## CuSc4AlTe8 (P-42m)
DFT-PBEsol results
cell volume V (Z = 1): 467.5 Å³

## CaLa2InH (P4/mmm)
DFT-r2SCAN results
cell volume V (Z = 1): 131.4 Å³